With r²SCAN+rVV10, we obtain for a-In–Ge–Se (13 at.% In, 25 at.% Ge and 62 at.% Se) (remark: a learned potential made the glass) a specific heat capacity in the harmonic approximation at 100 K of 0.212 kJ/(kg K), a specific heat capacity in the harmonic approximation at 150 K of 0.253 kJ/(kg K), a specific heat capacity in the harmonic approximation at 200 K of 0.272 kJ/(kg K), a specific heat capacity in the harmonic approximation at 250 K of 0.283 kJ/(kg K), a specific heat capacity in the harmonic approximation at 300 K of 0.289 kJ/(kg K) and a specific heat capacity in the harmonic approximation at 400 K of 0.295 kJ/(kg K). With r²SCAN+rVV10, we obtain for a-HfAlOx (Hf:Al = 64:36) (remark: a learned potential made the glass) a specific heat capacity in the harmonic approximation at 500 K of 0.401 kJ/(kg K) and a specific heat capacity in the harmonic approximation at 600 K of 0.416 kJ/(kg K). Calculations on amorphous Ge15Sb13Te72 with r²SCAN+rVV10 (remark: a learned potential made the glass) yield a specific heat capacity in the harmonic approximation at 100 K of 0.174 kJ/(kg K), a specific heat capacity in the harmonic approximation at 150 K of 0.192 kJ/(kg K), a specific heat capacity in the harmonic approximation at 200 K of 0.199 kJ/(kg K), a specific heat capacity in the harmonic approximation at 250 K of 0.203 kJ/(kg K), a specific heat capacity in the harmonic approximation at 300 K of 0.205 kJ/(kg K) and a specific heat capacity in the harmonic approximation at 400 K of 0.207 kJ/(kg K). With r²SCAN+rVV10, we obtain for a-As–S (24 at.% As and 76 at.% S) (remark: a learned potential made the glass) a specific heat capacity in the harmonic approximation at 100 K of 0.319 kJ/(kg K), a specific heat capacity in the harmonic approximation at 150 K of 0.409 kJ/(kg K), a specific heat capacity in the harmonic approximation at 200 K of 0.466 kJ/(kg K), a specific heat capacity in the harmonic approximation at 250 K of 0.501 kJ/(kg K), a specific heat capacity in the harmonic approximation at 300 K of 0.524 kJ/(kg K) and a specific heat capacity in the harmonic approximation at 400 K of 0.550 kJ/(kg K). Calculations on amorphous Ge22Sb18Se60 with r²SCAN+rVV10 (remark: a learned potential made the glass) yield a specific heat capacity in the harmonic approximation at 100 K of 0.209 kJ/(kg K), a specific heat capacity in the harmonic approximation at 150 K of 0.246 kJ/(kg K), a specific heat capacity in the harmonic approximation at 200 K of 0.264 kJ/(kg K), a specific heat capacity in the harmonic approximation at 250 K of 0.273 kJ/(kg K), a specific heat capacity in the harmonic approximation at 300 K of 0.279 kJ/(kg K) and a specific heat capacity in the harmonic approximation at 400 K of 0.285 kJ/(kg K). With r²SCAN+rVV10, we obtain for a-SiLaOx (Si:La = 61:39) (remark: a learned potential made the glass) a specific heat capacity in the harmonic approximation at 500 K of 0.584 kJ/(kg K) and a specific heat capacity in the harmonic approximation at 600 K of 0.613 kJ/(kg K). Calculations on a-GaGeWZnOx (Ga:Ge:W:Zn = 30:30:20:20) with r²SCAN+rVV10 (remark: a learned potential made the glass) yield a specific heat capacity in the harmonic approximation at 500 K of 0.507 kJ/(kg K) and a specific heat capacity in the harmonic approximation at 600 K of 0.526 kJ/(kg K). With r²SCAN+rVV10, we obtain for amorphous Ge44Si21Te23Se12 (remark: a learned potential made the glass) a specific heat capacity in the harmonic approximation at 500 K of 0.316 kJ/(kg K) and a specific heat capacity in the harmonic approximation at 600 K of 0.318 kJ/(kg K).